Computed values

SmMoO4F (P21/c) was studied in r²SCAN, where its elastic constant (C44) equals 29.8 GPa, its elastic constant (C55) equals 40.1 GPa, its elastic constant (C66) equals 34.6 GPa, its elastic constant (C15) equals -3.9 GPa, its elastic constant (C25) equals 4.0 GPa and its elastic constant (C35) equals -13.4 GPa.
Within r²SCAN, Sc2Mg8Ag (P4/mmm) is found to have an elastic constant (C11) of 88.7 GPa, an elastic constant (C12) of 11.7 GPa, an elastic constant (C13) of 40.1 GPa, an elastic constant (C33) of 57.6 GPa, an elastic constant (C44) of 38.7 GPa and an elastic constant (C66) of 25.4 GPa.
Within r2SCAN+rVV10, Ba3YInS6 (R-3c) is found to have an elastic constant (C11) of 94.5 GPa, an elastic constant (C12) of 34.7 GPa, an elastic constant (C13) of 28.6 GPa, an elastic constant (C33) of 122 GPa, an elastic constant (C44) of 27.6 GPa and an elastic constant (C14) of 3.0 GPa.
Within r²SCAN, NaBaEuSi3O9 (P212121) is found to have an elastic constant (C11) of 134 GPa, an elastic constant (C12) of 58.6 GPa, an elastic constant (C13) of 43.0 GPa, an elastic constant (C22) of 109 GPa, an elastic constant (C23) of 49.1 GPa and an elastic constant (C33) of 153 GPa.
Within r²SCAN, Ti4AlSb (C2/m) is found to have an elastic constant (C46) of 2.7 GPa.
CdC12N2H10Br2 (P-1) was studied in r2SCAN+rVV10, where its elastic constant (C44) equals 31.5 GPa, its elastic constant (C55) equals 6.9 GPa, its elastic constant (C66) equals 5.9 GPa, its elastic constant (C14) equals 0.0 GPa, its elastic constant (C15) equals -0.3 GPa and its elastic constant (C16) equals 1.1 GPa.
ScAgInSn (Pmmm) was studied in r²SCAN, where its elastic constant (C44) equals 47.6 GPa, its elastic constant (C55) equals 32.8 GPa and its elastic constant (C66) equals 41.9 GPa.
Ti6Co5Pt (Immm) was studied in r²SCAN, where its elastic constant (C11) equals 281 GPa, its elastic constant (C12) equals 122 GPa, its elastic constant (C13) equals 105 GPa, its elastic constant (C22) equals 268 GPa, its elastic constant (C23) equals 120 GPa and its elastic constant (C33) equals 280 GPa.
AgCu2RuF8 (P-1) was studied in r²SCAN, where its elastic constant (C45) equals -2.7 GPa, its elastic constant (C46) equals -10.8 GPa and its elastic constant (C56) equals -5.2 GPa.
Ag3ZnSn (P21/m) was studied in r²SCAN, where its elastic constant (C46) equals 3.9 GPa.
Within r²SCAN, LaIrC2 (Cc) is found to have an elastic constant (C11) of 240 GPa, an elastic constant (C12) of 122 GPa, an elastic constant (C13) of 111 GPa, an elastic constant (C22) of 235 GPa, an elastic constant (C23) of 116 GPa and an elastic constant (C33) of 384 GPa.
Within r²SCAN, CaGeSi (R3m) is found to have an elastic constant (C11) of 132 GPa, an elastic constant (C12) of 31.3 GPa, an elastic constant (C13) of 24.0 GPa, an elastic constant (C33) of 135 GPa, an elastic constant (C44) of 45.4 GPa and an elastic constant (C14) of 4.7 GPa.
Sr5Ga6O14 (P21/c) was studied in r²SCAN, where its elastic constant (C44) equals 38.4 GPa, its elastic constant (C55) equals 18.4 GPa, its elastic constant (C66) equals 52.3 GPa, its elastic constant (C15) equals 4.7 GPa, its elastic constant (C25) equals 6.2 GPa and its elastic constant (C35) equals 15.3 GPa.
TiV2W5 (I4/mmm) was studied in r²SCAN, where its elastic constant (C11) equals 377 GPa, its elastic constant (C12) equals 203 GPa, its elastic constant (C13) equals 195 GPa, its elastic constant (C33) equals 381 GPa, its elastic constant (C44) equals 57.2 GPa and its elastic constant (C66) equals 55.6 GPa.
Li8La7Ge10 (Cmmm) was studied in r²SCAN, where its elastic constant (C44) equals 48.7 GPa, its elastic constant (C55) equals 59.2 GPa and its elastic constant (C66) equals 33.6 GPa.
Within r²SCAN, V2Te2O9 (Fdd2) is found to have an elastic constant (C11) of 75.6 GPa, an elastic constant (C12) of 14.9 GPa, an elastic constant (C13) of 28.1 GPa, an elastic constant (C22) of 75.8 GPa, an elastic constant (C23) of 15.3 GPa and an elastic constant (C33) of 90.0 GPa.
Within r2SCAN+U, NiAuF6 (R-3) is found to have an elastic constant (C15) of -4.1 GPa.
Within r²SCAN, Ca2Zn5Ga (Cmcm) is found to have an elastic constant (C11) of 103 GPa, an elastic constant (C12) of 28.2 GPa, an elastic constant (C13) of 40.3 GPa, an elastic constant (C22) of 109 GPa, an elastic constant (C23) of 33.6 GPa and an elastic constant (C33) of 114 GPa.
Ni8Ga2Si (C2/m) was studied in r²SCAN, where its elastic constant (C11) equals 321 GPa, its elastic constant (C12) equals 161 GPa, its elastic constant (C13) equals 128 GPa, its elastic constant (C22) equals 267 GPa, its elastic constant (C23) equals 181 GPa and its elastic constant (C33) equals 338 GPa.
Within r2SCAN+rVV10, C8H11Cl2CuN2 (P-1) is found to have an elastic constant (C24) of 3.7 GPa, an elastic constant (C25) of -2.0 GPa, an elastic constant (C26) of 7.0 GPa, an elastic constant (C34) of 2.9 GPa, an elastic constant (C35) of -2.3 GPa and an elastic constant (C36) of 0.0 GPa.
Ba2N2F (C2/c) was studied in r²SCAN, where its elastic constant (C11) equals 59.2 GPa, its elastic constant (C12) equals 25.5 GPa, its elastic constant (C13) equals 28.6 GPa, its elastic constant (C22) equals 65.9 GPa, its elastic constant (C23) equals 36.9 GPa and its elastic constant (C33) equals 93.2 GPa.
Zn3InAlSe6 (R3) was studied in r2SCAN+rVV10, where its elastic constant (C11) equals 78.7 GPa, its elastic constant (C12) equals 34.3 GPa, its elastic constant (C13) equals 24.3 GPa, its elastic constant (C33) equals 104 GPa, its elastic constant (C44) equals 21.7 GPa and its elastic constant (C14) equals 0.0 GPa.
Ir2Si (Pnma) was studied in r²SCAN, where its elastic constant (C44) equals 123 GPa, its elastic constant (C55) equals 124 GPa and its elastic constant (C66) equals 173 GPa.
SrGaGeH (P3m1) was studied in r²SCAN, where its elastic constant (C11) equals 143 GPa, its elastic constant (C12) equals 31.7 GPa, its elastic constant (C13) equals 21.2 GPa, its elastic constant (C33) equals 73.5 GPa, its elastic constant (C44) equals 41.3 GPa and its elastic constant (C14) equals -15.4 GPa.